Simulation summary

## Sr8PdCu2 [C2/m, No. 12]
r2SCAN+rVV10 results
volume of the conventional unit cell: 941.2 Å³
number of formula units Z: 2
volume per atom: 42.78 Å³

## MgZn3Si4N8 [P1, No. 1]
PBE+D3(BJ) results
cell volume: 167.3 Å³
number of formula units Z: 1

## Pd2Pt3Cu [P-3m1, No. 164]
DFT (r2SCAN) results
unit cell volume: 87.66 Å³
number of atoms in the cell: 6

## In3Sn4 [C2/m, No. 12]
DFT (r2SCAN) results
cell volume: 409.0 Å³
number of atoms in the cell: 14
volume per atom: 29.21 Å³

## Sn3N4 [P31c, No. 159]
MACE-MPA-0 (machine-learned potential) results
cell volume V (28 atoms): 483.7 Å³
volume per atom: 17.28 Å³

## Sc3Pd2In3 [P-62m]
PET-MAD-S 1.6 (machine-learned potential) results
cell volume: 161.9 Å³
number of formula units Z: 1
volume per atom: 20.24 Å³

## Ti2Ta2Se7Te [Pm, No. 6]
rev-vdW-DF2 results
unit cell volume: 268.7 Å³
number of atoms in the cell: 12

## In2NSb [R3m, No. 160]
PET-OMat-S (machine-learned potential) results
cell volume V (hexagonal axes): 294.7 Å³
number of atoms in the cell: 12
volume per atom: 24.56 Å³

## InSc2CSn [P4/mmm, No. 123]
DFT (PBEsol) results
unit-cell volume (Z = 1): 92.27 Å³

## SrMgCu2P2 [C2/m, No. 12]
DFT (PBEsol) results
remark: doubtful: it relaxed to a cell whose proportions differ from the given one's by over 8%
volume of the unit cell: 206.8 Å³
number of atoms in the cell: 12

## Ti3SbN [Pm-3m, No. 221]
DFT (r2SCAN) results
volume of the unit cell (Z = 1): 74.20 Å³

## β-CsBiS2 [P21/c]
DFT (r2SCAN) results
conventional cell volume (Z = 4): 554.6 Å³

## Cu3Ga2Sb [P4/mmm]
OFR2 results
unit cell volume: 92.21 Å³
number of atoms in the cell: 6

## NbMoSi4 [P2, No. 3]
DFT (r2SCAN) results
conventional cell volume: 250.4 Å³
number of formula units Z: 3

## CaPd2P4 [I4/mmm]
PET-OMat-S (machine-learned potential) results
unit cell volume (14 atoms): 269.3 Å³
volume per atom: 19.24 Å³

## SnTa4C3Ge2 [P3m1, No. 156]
DFT (PBE) results
cell volume V: 173.8 Å³
number of atoms in the cell: 10

## MnP-type NiSi [Pnma]
CHGNet 0.3.0 (machine-learned potential) results
volume of the unit cell: 97.39 Å³
number of atoms in the cell: 8

## Ga6TeS2Se3 [P321, No. 150]
PBE+D3(BJ) results
volume of the conventional unit cell (24 atoms): 590.7 Å³
volume per atom: 24.61 Å³

## MnSb2Te4 [C2/m, No. 12]
r2SCAN+rVV10 results
volume of the unit cell: 873.9 Å³
number of atoms in the cell: 28
volume per atom: 31.21 Å³

## BaNiGa [P6_3/mmc, No. 194]
DFT (r2SCAN) results
conventional cell volume: 151.4 Å³
number of formula units Z: 2

## AlZrMoS5 [R-3m, No. 166]
r2SCAN+rVV10 results
unit cell volume (hexagonal axes, 192 atoms): 3780 Å³
volume per atom: 19.69 Å³

## CsCl-type YTl
DFT-LDA results
volume of the unit cell (Z = 1): 50.42 Å³

## EuMgPb [Pnma, No. 62]
DFT (r2SCAN) results
unit cell volume: 349.6 Å³
number of formula units Z: 4

## Ga2AlN3 [P3m1, No. 156]
PET-OMAD-S (machine-learned potential) results
volume of the unit cell (Z = 2): 132.9 Å³